Simulation summary

Crystal & Space group & Theory & Wavelength of the reflectance dip [nm] & dip reflectivity R$_{dip}$ [%] \\
\hline
Ta4FeRu3 & I4/mmm & r²SCAN & 650 & 50 \\
CsYbSe$_2$ & P6$_3$/mmc & r²SCAN+rVV10 & 700 & 10 \\
TiRhZn & P$\bar{3}$m1 & r²SCAN & 440 & 46 \\
Zr$_2$Ir$_5$Ga & Pbam & r²SCAN & 660 & 50 \\
Sr$_3$Pt$_4$Ga$_4$ & I$\bar{4}$3m & r²SCAN & 410 & 34 \\
Mg$_6$AlSn & P4/mmm & r²SCAN & 720 & 74 \\
Y$_6$PdP$_2$Se$_3$ & C2/m & r²SCAN & 580 & 19 \\
Sr$_4$Pt$_3$Si & Pmm2 & r²SCAN & 410 & 37 \\
La$_4$PtSe$_2$S & P2/m & r²SCAN+rVV10 & 550 & 14 \\
YAg2Al2 & I4/mmm & r²SCAN & 580 & 46 \\
Ti$_4$GaPN$_2$ & P$\bar{6}$m2 & r²SCAN & 700 & 51 \\
Y5SbSe4 & Immm & r²SCAN+rVV10 & 540 & 14 \\